Simulation summary

| compound | space group | system | functional | remark | result |
|---|---|---|---|---|---|
| Ti4SnSiN2 | P-6m2 | Cl_N center, 1-in-8 replacement | r²SCAN-L | doubtful: it includes the strain energy of another functional's geometry | substitution energy 4.05 eV |
| ordered AlSb0.25As0.75 | P-43m | V_Sb center, under the most favorable growth conditions for the defect | r²SCAN+rVV10 with HSE06 band edges | further charges may be stable | formation energy with the Fermi level at midgap 2.91 eV |
| Pb4SiC3 | P-6m2 | - | LDA | doubtful: it includes the strain energy of another functional's geometry | E_form 1.86 eV per atom |
| Mg6SiO8 | Fm-3m | (100) surface plane, outermost layer O, subsurface Mg4O2, from the bulk band edges | HSE06 | - | surface electron affinity (EA) -0.31 eV |